Calculated properties

crystal, space group, theory, result
TaCrS2Se2, P3m1, r2SCAN+rVV10, conventional cell volume (Z = 1) 115.7 Å³
B20 CrGe, -, DFT-PBEsol, conventional cell volume (8 atoms) 103.9 Å³
Co6MgLa8, R-3, DFT-r2SCAN, conventional cell volume (hexagonal axes) 1181 Å³; number of formula units Z 3
Hg4SSeTe2, I-42m, DFT-PBEsol, conventional cell volume 490.3 Å³; number of atoms in the cell 16
Hf2CuZnO6, R3, MACE-MPA-0 (machine-learned potential), "conventional cell volume (hexagonal axes, 30 atoms) 354.9 Å³"
Ti2GeO6, C222, rigid-ion Morse (force field), conventional cell volume 332.5 Å³; number of formula units Z 2
Cs2Li2SeS, C2/m, DFT-HSE06, conventional cell volume 808.8 Å³; number of atoms in the cell 24
TaInPb2O6, Fm-3m, r2SCAN+rVV10, conventional cell volume (Z = 4) 547.2 Å³; volume per atom 13.68 Å³
ZrCuGe2, P4/nmm, PET-OMat-S (machine-learned potential), conventional cell volume 133.9 Å³; number of atoms in the cell 8
cubic perovskite TiBaO3, -, DFT-PBEsol, conventional cell volume 63.34 Å³; number of formula units Z 1
C10H10F6IN2P, C2/m, r2SCAN+D4, conventional cell volume 710.3 Å³; number of atoms in the cell 60; volume per atom 11.84 Å³
Y4CI5, C2/m, optB86b-vdW, conventional cell volume (20 atoms) 601.0 Å³